Calculations on a lanthanum atom occupying a hafnium lattice site complexed with an yttrium atom occupying a hafnium lattice site (LaHf–YHf) in HfO4Zr (No. 7) (ordered alloy) with hybrid DFT (HSE06) (remark: the host may rearrange around La_Hf–Y_Hf(+1)) yield a net spin moment (charge +1) of 1 μB.
With r2SCAN+rVV10 with HSE06 band edges, we obtain for antisite bismuth on the fluorine sublattice (BiF) in BaBiFMg (No. 129) a zero phonon line (electron capture at charge +1) of 0.92 eV, a relaxation energy (electron capture at charge +1) of 0.48 eV, a mean phonon energy (electron capture at charge +1) of 11 meV, a classical barrier to nonradiative capture (electron capture at charge +1) of 0.10 eV, an emission peak if radiative (electron capture at charge +1) of 0.44 eV and an emission width at 300 K (electron capture at charge +1) of 0.37 eV.
With hybrid DFT (HSE06), we obtain for Sc on Sb's site in Sr2ScSbO6 (P21/c) a transition level above valence band (0/-2) of 1.15 eV and a transition level below conduction band (0/-2) of 4.56 eV.
In experiments on Al2O3 (hexagonal-rhombohedral, R-3c), the density is 3.99 g/cm³ (ceramic). With DFT (r2SCAN), we obtain for CaIrO3-type Al2O3 (Cmcm) (remark: elastically unstable) a density of 4.14 g/cm³.
Calculations on Ga5InSb6 (No. 156) with hybrid DFT (HSE06) yield a volume of 29.9 Å³ per atom.
Calculations on Br2EuH6N2 (No. 12) with r2SCAN+rVV10 yield an other spins edge below the valence band top of 4.22 eV and an other spins edge above the conduction band bottom of 0.14 eV.
With DFT (r2SCAN), we obtain for quartz-type AsBO4 (No. 152) (600 K) a lattice thermal conductivity within one 100 nm grain (a) of 3.0 W/(m K), a lattice thermal conductivity within one 100 nm grain (b) of 3.0 W/(m K) and a lattice thermal conductivity within one 100 nm grain (c) of 5.2 W/(m K).
With r2SCAN+SOC, we obtain for hole carriers in AgF4Rh (No. 14) (remark: The undoped crystal's own electrons and holes change the coefficient by 10 μV/K or more up to 10¹⁸ per cm³ at 600 K and up to 10¹⁹ at 900 K, and the second set's often at heavier doping and lower temperature too. Those values hang on the gap, and on giving electrons and holes the same relaxation time. r2SCAN usually makes a gap too narrow. HSE06 gives these bands a gap of 2.27 eV) a Seebeck coefficient at 600 K (doping 1e+18 per cm³) of 688 μV/K, a Seebeck coefficient at 600 K (doping 1e+19 per cm³) of 520 μV/K, a Seebeck coefficient at 600 K (doping 1e+20 per cm³) of 324 μV/K and a Seebeck coefficient at 600 K (doping 1e+21 per cm³) of 142 μV/K.
Calculations on Co4Ga2MgV (No. 123) with vdW-DF-cx yield a density of states within about 0.2 eV of the Fermi level of 0.797 states/eV per atom, a spin polarisation near the Fermi level of 45.80 % and a largest spin moment on one atom of 0.272 μB.
Calculations on H2NaPd (No. 123) with DFT (r2SCAN) yield a daylight through a 10 nm film of 52 %, a width of hyperbolic range of 0.00 eV and a mean interband ε2 from 800 to 2500 nm of 1.7.
With DFT (r2SCAN), we obtain for Fe3PW2 (No. 194) a lattice constant a of 4.737 Å and a lattice constant c of 7.694 Å.
Calculations on NaCl (100) grown on cubic CuI (100) with r2SCAN+rVV10 yield a work of separation of 0.170 J/m², a shortest distance across of 2.33 Å and an interface dipole of -1.78 eV.
With r2SCAN+rVV10, we obtain for Sc5Te6 (No. 12) a colour CIELAB (L*) of 59, a colour CIELAB (a*) of -3, a colour CIELAB (b*) of -4 and a colour CIELAB (C*) of 5.
With DFT (r2SCAN), we obtain for the 119Sn nuclear gamma resonance (NGR) spectrum of GaS5SnSr2 (No. 36) an isomer shift against CaSnO3 or SnO2 (Sn) of 2.67 mm/s, a quadrupole splitting (Sn) of 0.44 mm/s, a field gradient Vzz (Sn) of -5.16 ×10²¹ V/m² and a field gradient's asymmetry (Sn) of 0.39.
Calculations on a neutral indium monovacancy (VIn) in Ga3InO6 (No. 2) (μ_In at the In-rich limit) with DFT (r2SCAN) yield a change of net moment of 3 μB.
Calculations on SrRh2Ga2 (P4/nmm) with DFT (r2SCAN) yield a mean Bader basin volume (Sr) of 17.7 Å³, a mean Bader basin volume (Rh) of 22.7 Å³ and a mean Bader basin volume (Ga) of 16.0 Å³.
With DFT (r2SCAN), we obtain for Al6BaSr2 (No. 191) a colour CIELAB (L*) of 64, a colour CIELAB (a*) of 7, a colour CIELAB (b*) of -19 and a colour CIELAB (C*) of 20.
Calculations on CaGeOSr2 (No. 123) with r2SCANh yield a volume of 24.0 Å³ per atom.
With r2SCAN+rVV10, we obtain for CuOSSn (No. 129) a net moment of 0.00 μB per atom.
With vdW-DF, we obtain for HgAl2 (Fm-3m) (on the lattice of AuAl2) a lowest optical phonon at the zone centre (negative if imaginary) of 239.7 cm⁻¹.
Calculations on LaLuNb2O8 (No. 8) with DFT-PBEsol yield a lowest optical phonon at the zone centre (negative if imaginary) of 51.25 cm⁻¹, a mean electronic relative permittivity of 5.340 and a long-wavelength refractive index (mean over directions) of 2.311.
Calculations on a MoTeSe/MoTe2 van der Waals heterostructure with HSE06 with r2SCAN's spin-orbit shift yield a calculated lower sheet's gap of 1.37 eV and a calculated upper sheet's gap of 1.59 eV.
With DFT (r2SCAN), we obtain for the 121Sb nuclear gamma resonance (NGR) spectrum of Bi2HfNi4Sb2Zr2 (No. 121) an isomer shift against InSb (Sb) of 2.18 mm/s, a quadrupole coupling (Sb) of 2.65 mm/s, a field gradient Vzz (Sb) of -6.05 ×10²¹ V/m² and a field gradient's asymmetry (Sb) of 0.83.
Calculations on a terbium atom occupying a strontium lattice site (TbSr) in Cu2GeSe4Sr (No. 40) with r2SCAN with HSE06 band edges (remark: 4f levels left out) yield a transition level above valence band (+1/-1) of 1.48 eV and a transition level below conduction band (+1/-1) of 0.22 eV.
With DFT (r2SCAN), we obtain for YTiRh2 (P4/mmm) an interband ε2 (0.5 eV) of 42, an interband ε2 (0.75 eV) of 39, an interband ε2 (1 eV) of 39, an interband ε2 (1.25 eV) of 25, an interband ε2 (1.5 eV) of 21 and an interband ε2 (2 eV) of 17.
Calculations on ZnPd2Cu (Fm-3m) (+0.8% biaxial strain in the (110) plane) with DFT (r2SCAN) yield a volume of 13.6 Å³ per atom.
With DFT (r2SCAN), we obtain for GeRu5Ta2 (No. 55) a permittivity at 633 nm (ε1) of 16 and a permittivity at 633 nm (ε2) of 22.
With r2SCAN+U+rVV10, we obtain for Cl5HgNi (No. 15) a nearest neighbours (Ni–Cl) of 2.21 Å and a nearest neighbours (Hg–Cl) of 2.51 Å.
Calculations on a neutral He interstitial in Ti2Pd3Ag (P4/mmm) (24-atom cell) with DFT (r2SCAN) yield a density of states within about 0.4 eV of the Fermi level of 0.885 states/eV per atom.
Calculations on Be5Pd (No. 216) with DFT (r2SCAN) yield an electrons per atom (filled shells, Pd 4d) of 9.0 and a band centre from the Fermi level (filled shells, Pd 4d) of -4.58 eV.
With an optimally tuned hybrid (PBE-based), we obtain for BN (No. 42) a calculated excess of the least direct gap over the band gap, by the optimally tuned hybrid of 1.29 eV, a tuned share of exact exchange at short range of 30.7 % and a spread of the Wannier function that it's tuned on of 1.32 Å².
Calculations on the (110) surface of Mg3La4Co2 (P2/m) (9.9 Å film) with HSE03 (remark: doubtful: it includes the strain energy of another functional's geometry) yield a surface energy of 0.85 J/m².